DFT results

Ag3UI2Br6 [C2/m] was studied in r2SCAN+U, where its I-site V_zz equals -35.5 ×10²¹ V/m², its asymmetry parameter of the electric field gradient at I equals 0.65, its magnitude of e²qQ/h at the I site equals 590 MHz and its frequency of the uppermost I NQR line equals 166 MHz.

Within r2SCAN, a (110)-oriented Sc4RhGa3 surface [P4/mmm, no. 123] (thickness t = 9.3 Å) is found to have an electronic DOS in a window of about ±0.2 eV centered on the Fermi energy of 0.674 states/eV per atom.

HfZr3Au2 [P4mm, no. 99] was studied in PBEsol, where its formation energy equals -0.44 eV atom⁻¹.

Al4Sb3Te [I-42m, no. 121] was studied in r2SCAN, where its formation energy equals -0.17 eV atom⁻¹.

Au7Cu2 [P-31m, no. 162] was studied in WC, where its electronic DOS in a window of about ±0.4 eV centered on the Fermi energy equals 0.243 states/eV per atom.

Cs2ZrF6 [P-3m1, no. 164] was studied in HSE06, where its optical dielectric constant equals 2.20, its index of refraction (n) equals 1.48, its birefringence equals 0.023, its optical reflectivity at photon energies below E_g equals 0.038 and its α_e equals 12.0 Å³ per formula unit.

CaFeOS [P21, no. 4] (lattice fixed to that of CaFeOSe) was studied in GAM, where its magnetic moment per atom equals 0.00 Bohr magnetons per atom.

Within r2SCAN, MgAg6Zn3 [P21/m, no. 11] is found to have a number of 4d electrons per silver atom in filled states of 9.9, a centroid of the occupied Ag 4d PDOS (E_F = 0) of -5.22 eV, a number of 3d electrons per zinc atom in filled states of 10 and a centroid of the occupied Zn 3d PDOS (E_F = 0) of -7.78 eV.

Cs2CaTe2 [Ibam, no. 72] was studied in r2SCAN, where its m_e* equals 0.31 m_e.

Ni7Au2 [P-31m, no. 162] was studied in r2SCAN, where its calculated VBM–CBM gap equals 0.00 eV.

Ga-site Sn in Ga2Si2O7 [P21/c, no. 14] was studied in r2SCAN with HSE06 band edges, where its FWHM at 300 K of the luminescence from hole capture by a centre of charge 0 equals 0.83 eV.

CsRh(SeO4)2 [P-3, no. 147] was studied in r2SCAN shifted to the HSE06 gap, where its ordinary index n_o at 589 nm (E ⊥ c) equals 1.90 and its refractive index n in the crystallographic c direction at λ = 589 nm equals 1.86.